{"compound": "a-Ti0.5Y0.5O1.07N0.46/Ge insulator-semiconductor interface", "method": "dielectric-dependent PBE0", "remark": "a learned potential made the glass; this method failed its lab check", "calculated forbidden gap width of the dielectric [eV]": 4.011}
{"compound": "a-Hf0.9Y0.1O1.95/GaN insulator-semiconductor interface", "method": "dielectric-dependent PBE0", "remark": "a learned potential made the glass", "calculated forbidden gap width of the dielectric [eV]": 6.167}
{"compound": "a-HfO2/1L-WSe2 insulator-semiconductor interface", "method": "dielectric-dependent PBE0", "remark": "a learned potential made the glass; this method failed its lab check", "calculated forbidden gap width of the dielectric [eV]": 6.232}
{"compound": "amorphous La0.9Si0.1O1.55 on GaN", "method": "dielectric-dependent PBE0", "remark": "a learned potential made the glass", "calculated forbidden gap width of the dielectric [eV]": 5.44}